First-principles data

r2SCAN + SOC run on La2N2Se (#15) (remark: The undoped crystal's own electrons and holes change the coefficient by 10 μV/K or more up to 10¹⁹ per cm³ at 900 K, and the second set's often at heavier doping and lower temperature too. Those values hang on the gap, and on giving electrons and holes the same relaxation time. r2SCAN usually makes a gap too narrow. HSE06 gives these bands a gap of 1.28 eV) finished: relaxation-time-normalized electrical conductivity of the undoped crystal along its most conductive axis at 600 K = 0.0037 ×10¹⁸ per Ω m s, relaxation-time-normalized electrical conductivity of the undoped crystal along its most conductive axis at 900 K = 0.13 ×10¹⁸ per Ω m s, undoped electrical conductivity over relaxation time along the second principal axis at 600 K = 0.0022 ×10¹⁸ per Ω m s, undoped electrical conductivity over relaxation time along the second principal axis at 900 K = 0.065 ×10¹⁸ per Ω m s, undoped σ/τ along the least conducting axis at 600 K = 0.0010 ×10¹⁸ per Ω m s, undoped σ/τ along the least conducting axis at 900 K = 0.029 ×10¹⁸ per Ω m s
HSE06 + SOC run on Li3As (#194) finished: σ_aa/τ at zero doping and T = 600 K = 0.00013 ×10¹⁸ per Ω m s, σ_aa/τ at zero doping and T = 900 K = 0.0080 ×10¹⁸ per Ω m s, conductivity-to-relaxation-time ratio (undoped, c direction, 600 K) = 0.00013 ×10¹⁸ per Ω m s, conductivity-to-relaxation-time ratio (undoped, c direction, 900 K) = 0.0084 ×10¹⁸ per Ω m s
r2SCAN + SOC run on B2CS (#122) finished: σ_aa/τ at zero doping and T = 900 K = 0.00056 ×10¹⁸ per Ω m s, conductivity-to-relaxation-time ratio (undoped, c direction, 900 K) = 0.00024 ×10¹⁸ per Ω m s
r2SCAN + SOC run on CuGaTeSe (#24) (remark: The undoped crystal's own electrons and holes change the coefficient by 10 μV/K or more up to 10¹⁸ per cm³ at 600 K and up to 10¹⁹ at 900 K, and the second set's often at heavier doping and lower temperature too. Those values, of which some even have their sign reversed, hang on the gap, and on giving electrons and holes the same relaxation time. r2SCAN usually makes a gap too narrow. HSE06 gives these bands a gap of 1.09 eV) finished: conductivity-to-relaxation-time ratio (undoped, c direction, 300 K) = 0.00012 ×10¹⁸ per Ω m s, conductivity-to-relaxation-time ratio (undoped, c direction, 600 K) = 0.032 ×10¹⁸ per Ω m s, conductivity-to-relaxation-time ratio (undoped, c direction, 900 K) = 0.26 ×10¹⁸ per Ω m s
r2SCAN + SOC run on CaBi4O9 (#13) (remark: The undoped crystal's own electrons and holes change the coefficient by 10 μV/K or more up to 10¹⁸ per cm³ at 900 K, and the second set's often at heavier doping and lower temperature too. Those values hang on the gap, and on giving electrons and holes the same relaxation time. r2SCAN usually makes a gap too narrow. HSE06 gives these bands a gap of 2.13 eV) finished: intrinsic σ/τ at 900 K = 0.0015 ×10¹⁸ per Ω m s
r2SCAN + SOC run on Cd2OTe (#122) (remark: The undoped crystal's own electrons and holes change the coefficient by 10 μV/K or more up to 10²⁰ per cm³ at 300 K, up to 10²⁰ at 600 K and up to 10²¹ at 900 K, and the second set's often at heavier doping and lower temperature too. Those values, of which some even have their sign reversed, hang on the gap, and on giving electrons and holes the same relaxation time. r2SCAN usually makes a gap too narrow. HSE06 gives these bands a gap of 0.41 eV) finished: intrinsic σ/τ at 300 K = 0.78 ×10¹⁸ per Ω m s, intrinsic σ/τ at 600 K = 2.4 ×10¹⁸ per Ω m s, intrinsic σ/τ at 900 K = 4.4 ×10¹⁸ per Ω m s
HSE06 + SOC run on ScIrGe (Pnma) finished: intrinsic σ/τ at 300 K = 11 ×10¹⁸ per Ω m s, intrinsic σ/τ at 600 K = 17 ×10¹⁸ per Ω m s, intrinsic σ/τ at 900 K = 24 ×10¹⁸ per Ω m s
HSE06 + SOC run on Ba2Te3 (P-1) finished: intrinsic σ/τ at 900 K = 0.0035 ×10¹⁸ per Ω m s
HSE06 + SOC run on Cu2InGaTe4 (#121) finished: intrinsic σ/τ at 300 K = 8.6e-06 ×10¹⁸ per Ω m s, intrinsic σ/τ at 600 K = 0.011 ×10¹⁸ per Ω m s, intrinsic σ/τ at 900 K = 0.15 ×10¹⁸ per Ω m s
r2SCAN + SOC run on BaYAuTe2Se (Cmcm) (remark: The undoped crystal's own electrons and holes change the coefficient by 10 μV/K or more up to 10¹⁸ per cm³ at 900 K, and the second set's often at heavier doping and lower temperature too. Those values hang on the gap, and on giving electrons and holes the same relaxation time. r2SCAN usually makes a gap too narrow. HSE06 gives these bands a gap of 1.18 eV) finished: σ_aa/τ at zero doping and T = 600 K = 0.0011 ×10¹⁸ per Ω m s, σ_aa/τ at zero doping and T = 900 K = 0.035 ×10¹⁸ per Ω m s, σ_b/τ (undoped, 600 K) = 0.00043 ×10¹⁸ per Ω m s, σ_b/τ (undoped, 900 K) = 0.014 ×10¹⁸ per Ω m s, conductivity-to-relaxation-time ratio (undoped, c direction, 600 K) = 0.00035 ×10¹⁸ per Ω m s, conductivity-to-relaxation-time ratio (undoped, c direction, 900 K) = 0.011 ×10¹⁸ per Ω m s
r2SCAN + SOC run on BaSb2 (#11) (remark: The undoped crystal's own electrons and holes change the coefficient by 10 μV/K or more up to 10²⁰ per cm³ at 300 K, up to 10²⁰ at 600 K and up to 10²⁰ at 900 K, and the second set's often at heavier doping and lower temperature too. Those values, of which some even have their sign reversed, hang on the overlap, and on giving electrons and holes the same relaxation time. r2SCAN can close a real gap) finished: intrinsic σ/τ at 300 K = 11 ×10¹⁸ per Ω m s, intrinsic σ/τ at 600 K = 15 ×10¹⁸ per Ω m s, intrinsic σ/τ at 900 K = 21 ×10¹⁸ per Ω m s
r2SCAN + SOC run on Cu3AsSeS3 (#8) (remark: The undoped crystal's own electrons and holes change the coefficient by 10 μV/K or more up to 10²⁰ per cm³ at 300 K, up to 10²¹ at 600 K and up to 10²¹ at 900 K, and the second set's often at heavier doping and lower temperature too. Those values hang on the overlap, and on giving electrons and holes the same relaxation time. r2SCAN can close a real gap. HSE06 gives these bands a gap of 0.39 eV) finished: undoped σ/τ along the least conducting axis at 300 K = 12 ×10¹⁸ per Ω m s, undoped σ/τ along the least conducting axis at 600 K = 16 ×10¹⁸ per Ω m s, undoped σ/τ along the least conducting axis at 900 K = 20 ×10¹⁸ per Ω m s